Formula; Symmetry; Method; Result
In₃CuSr₂; Cm; r2SCAN; "C11 66.3 GPa; C12 28.6 GPa; C13 22.4 GPa; C22 84.0 GPa; C23 32.1 GPa; C33 71.5 GPa"
MgZn4O5; I-4; the study of doping limits (r²SCAN, against HSE06's band edges); "p-type dopability limit above the valence band edge 0.20 eV; CBM energy minus n-type Fermi-level pinning energy -1.71 eV"